Calculations on orthorhombic Ta2Rh5Ga (Pbam, #55) with DFT-r2SCAN yield a PDOS(E_F) of tantalum 5d orbitals per eV per atom of Ta of 0.15, a PDOS(E_F) of rhodium 4d orbitals per eV per atom of Rh of 0.10, a PDOS(E_F) of gallium 4s orbitals per eV per atom of Ga of 0.018 and a PDOS(E_F) of gallium 4p orbitals per eV per atom of Ga of 0.073.
Calculations on trigonal Sc2InGaO6 (P-3m1, #164) with DFT-r2SCAN yield a calculated E_g of 2.77 eV.
With r2SCAN+SOC, we obtain for rhombohedral Bi2TeSe2 (R3m, #160) a spin splitting ΔE_VB of 120 meV, a valence-band spin-splitting coefficient α of 1.8 eV Å, a SOC-induced conduction-band spin splitting of 180 meV and a spin-splitting coefficient α for conduction electrons of 2.9 eV Å.
With DFT-HSE06, we obtain for a random alloy of Zr0.938Co0.062O2 (P21/c) a calculated E_g of 2.55 eV.
With DFT-r2SCAN, we obtain for hexagonal ScMn6Ge6 (P6/mmm, #191) a relative change in magnetic moment per unit volumetric strain, (dM/M)/(dV/V) of 0.98 and a bulk modulus B of 139 GPa.
Calculations on monoclinic Cs2SnBrCl3I2 (Cm, #8) with DFT-HSE06 yield a relative energy E_rel (reference: Fmm2 ordering) of 1.694 meV/atom.
With r2SCAN+SOC, we obtain for the (10-10) surface of Y3PTe2 (P-3m1) (10.7 Å film) a surface formation energy of 1.08 J/m².
With DFT-r2SCAN, we obtain for tetragonal PdB2O4 (I-42d, #122) a Pd phonon band center of 209 cm⁻¹, a B phonon band center of 846 cm⁻¹ and an O phonon band center of 618 cm⁻¹.
With DFT-PBEsol, we obtain for triclinic Na2YKI5Br (P1, #1) a lowest optical-branch frequency at the BZ center (negative for an imaginary mode) of 32.12 cm⁻¹, a mean clamped-ion dielectric constant of 3.390 and a zero-frequency electronic refractive index (directional average) of 1.841.
Calculations on cubic Rb2Sn2O3 (I2_13, #199) with DFT-HSE06 yield a calculated E_g of 2.04 eV.
With DFT-r2SCAN, we obtain for orthorhombic LaNiGa2 (Cmmm, #65) a PDOS(E_F) of lanthanum 5d orbitals per eV per atom of La of 0.82, a PDOS(E_F) of lanthanum 4f orbitals per eV per atom of La of 0.077, a PDOS(E_F) of nickel 3d orbitals per eV per atom of Ni of 0.51, a PDOS(E_F) of gallium 4s orbitals per eV per atom of Ga of 0.020 and a PDOS(E_F) of gallium 4p orbitals per eV per atom of Ga of 0.50.
With DFT-HSE06, we obtain for CaMg14MnO16 (P4/mmm) a magnitude of the largest Mn magnetic moment within atomic spheres of 4.19 μB.